SrCaZnSbAs (space group Cmc21), at 600 K; r²SCAN+rVV10; phonon thermal conductivity 1.0 W/m-K; lattice thermal conductivity κl in the absence of isotopic disorder 1.0 W/m-K; lattice contribution to the thermal conductivity with 100 nm grains 0.85 W/m-K; phononic thermal diffusivity 0.66 mm²/s; CV per unit volume 1.53 MJ/(m³ K); anharmonic linewidth/frequency (heat-capacity-weighted, %) 5.3